PET-OMAD-S (machine-learned potential) run on TaW2Nb (Pmmm), on the lattice of TaW2Mo finished: lowest optical phonon at the zone centre (negative if imaginary) = 132.8 cm⁻¹
SevenNet-0 (machine-learned potential) run on CHfPTi (P4/mmm) finished: lowest optical phonon at the zone centre (negative if imaginary) = -289.4 cm⁻¹
r2SCAN run on Na₂Zn (I4/mcm) finished: lowest optical phonon at the zone centre (negative if imaginary) = 56.72 cm⁻¹
PBEsol run on Mo₂Ta (I4/mmm) finished: lowest optical phonon at the zone centre (negative if imaginary) = 167.9 cm⁻¹, resistivity from phonons at 300 K (in the basal plane) = 3.687 μΩ cm, resistivity from phonons at 300 K (along c) = 4.369 μΩ cm, electron-phonon coupling constant λ = 0.192, electrons' mean free path at 300 K = 23.75 nm
PET-OMat-S (machine-learned potential) run on TiNbAl2 (I4/mmm) finished: lowest optical phonon at the zone centre (negative if imaginary) = 135.2 cm⁻¹
PBE run on ZrGa2-type Al₂Ti, uniaxial [100] strain of +1.2% finished: lowest optical phonon at the zone centre (negative if imaginary) = 206.0 cm⁻¹
PBEsol run on ReW₃ (P4₂/mmc) finished: lowest optical phonon at the zone centre (negative if imaginary) = 87.40 cm⁻¹, resistivity from phonons at 300 K (in the basal plane) = 38.63 μΩ cm, resistivity from phonons at 300 K (along c) = 41.13 μΩ cm, electron-phonon coupling constant λ = 0.939, electrons' mean free path at 300 K = 2.584 nm
PET-OMat-S (machine-learned potential) run on CdHgS₄Sn (I4̄) finished: lowest optical phonon at the zone centre (negative if imaginary) = 45.53 cm⁻¹